Computed values

DFT (LDA) gives TiRuAl2 (Fm-3m) a density of states within about 0.2 eV of the Fermi energy of 1.317 states/eV per atom, an average Fermi velocity of 2.165 10⁵ m/s and a maximum local spin moment of 0.000 μB.

HSE12s gives A15 Mo3Pt (Pm-3n) (remark: doubtful: the cells may be in different spin or electronic states, so their differences needn't come from the stated change) a density of states within about 0.2 eV of the Fermi energy of 0.624 states/eV per atom.

DFT-r2SCAN predicts that Sr2PtLi (R3m) has a density of states within about 0.2 eV of the Fermi energy of 0.640 states/eV per atom.

r2SCAN+SOC predicts that VNbC2 (P-6m2) (on the lattice of TaNbC2) has a density of states within about 0.2 eV of the Fermi energy of 0.638 states/eV per atom and an average Fermi velocity of 4.071 10⁵ m/s.

vdW-DF-C09 gives CoAgCu3 (R3m) ((0001) in-plane biaxial strain of -2%) a density of states within about 0.2 eV of the Fermi energy of 0.583 states/eV per atom, a spin polarization ratio near the Fermi energy of -46.62 % and a maximum local spin moment of 1.521 μB.

DFT (LDA) predicts that Sc2Co2Al (Immm) has a density of states within about 0.2 eV of the Fermi energy of 0.772 states/eV per atom.

vdW-DF2 gives HfNi2Si2 (P4/nmm) a density of states within about 0.2 eV of the Fermi energy of 0.428 states/eV per atom.

DFT-PBEsol gives Ti3VC2Si2 (P3m1) (cell parameters taken from Ti3VC2Ge2) a density of states within about 0.2 eV of the Fermi energy of 0.556 states/eV per atom.

WC gives HP-LaPdSn a density of states within about 0.2 eV of the Fermi energy of 0.317 states/eV per atom.

DFT-PBEsol gives NbCoGa2 (P4/mmm) (cell parameters taken from VCoGa2) a density of states within about 0.2 eV of the Fermi energy of 0.499 states/eV per atom, an average Fermi velocity of 4.075 10⁵ m/s, a spin polarization ratio near the Fermi energy of 20.10 % and a maximum local spin moment of 0.226 μB.

DFT-r2SCAN predicts that Ti2As3S (P4mm) (remark: doubtful) has a density of states within about 0.2 eV of the Fermi energy of 0.292 states/eV per atom.

DFT-r2SCAN predicts that NiAs-type scandium monotelluride (uniaxially strained by -1.5% along [11-20]) has a density of states within about 0.2 eV of the Fermi energy of 0.765 states/eV per atom and an average Fermi velocity of 3.090 10⁵ m/s.

DFT (LDA) predicts that RuCu3Al3 (R3m) has a density of states within about 0.2 eV of the Fermi energy of 0.539 states/eV per atom.

DFT-PBEsol predicts that CuPt-ordered Ga2AsSb (R3m) has a density of states within about 0.2 eV of the Fermi energy of 0.029 states/eV per atom, a GH of 34.73 GPa, a VRH-averaged elastic modulus E of 86.94 GPa, a c11 of 108.8 GPa, a c12 of 35.26 GPa and a c13 of 29.12 GPa.

mBEEF predicts that HfZrVN3 (Imm2) has a density of states within about 0.2 eV of the Fermi energy of 0.179 states/eV per atom, a spin polarization ratio near the Fermi energy of -27.15 % and a maximum local spin moment of 2.226 μB.

optB88-vdW predicts that SrCaAsN (Cmcm) (cell parameters taken from SrCaAuN) has a density of states within about 0.2 eV of the Fermi energy of 0.398 states/eV per atom.